MgHf9Ga2Sb4 (space group I-42m) was studied in r2SCAN+rVV10, where its total spin moment equals 0.00 μB per formula unit.
Within PBEsol, kotulskite (PdTe) (space group P63/mmc) is found to have a total magnetic moment of 0.00 μB per formula unit.
Co<sub>2</sub>LiTeO<sub>6</sub> (space group Fdd2, No. 43) was studied in r2SCAN+U (remark: the magnetic order is undecided), where its magnetic moment per formula unit equals 3.0 μB.
Within r2SCAN, potassium silver selenide (KAgSe) (space group P6<sub>3</sub>/mmc, No. 194) is found to have a magnetic moment of 0.00 μB per formula unit.